Calculated properties

[r2SCAN] PtSe [P42/mmc, no. 131]: mean κ_lat at 300 K with no phonon–isotope scattering (r2SCAN phonon BTE) = 39.28 W m-1 K-1, r2SCAN BTE 4ph share of heat-carrying phonon scattering at T = 300 K = 9 %, κL(isotopically pure)/κL(natural) − 1 (r2SCAN, 300 K) = 2.6 %
[r2SCAN] Ir2S3 [Pbcn, no. 60]: mean κ_lat at 300 K with no phonon–isotope scattering (r2SCAN phonon BTE) = 28.46 W m-1 K-1, r2SCAN BTE 4ph share of heat-carrying phonon scattering at T = 300 K = 3 %